Task: estimate the r²SCAN result for TaMgF$_{6}$ (space group P$\bar{1}$, triclinic).
Answer: Pugh's ratio B/G 0.62, longitudinal wave velocity 3.36 km s⁻¹, shear-wave speed c$_{s}$ 2.40 km s⁻¹, mean sound speed 2.60 km s⁻¹, Debye temperature (Θ$_{D}$) 321 K and κ$_{L}$,min 0.78 W/m-K

Q: What does LDA give for a neutral N vacancy defect in Zn$_{4}$P$_{6}$N$_{12}$Se (space group I$\bar{4}$3m, cubic) (46-atom cell)?
A: The calculated ε(lowest unoccupied) − ε(highest occupied) is 0.451 eV.

Q: What does PBEsol+DMFT at 600 K with a fixed double counting give for Co4Ga (space group R-3m)?
A: The smaller of the magnetic-ion shares of the valence and conduction band edge states in DMFT, taken as 0 when no gap exists or a wide band sets it is 0.00 %.

Task: estimate the r2SCAN+rVV10 with HSE06 band edges result for R-3m Sr2NBr(10-14) on P21/c Pb2O3(10-1).
Answer: valence band lineup (film measured from the substrate) 1.32 eV and conduction band lineup (film measured from the substrate) 2.21 eV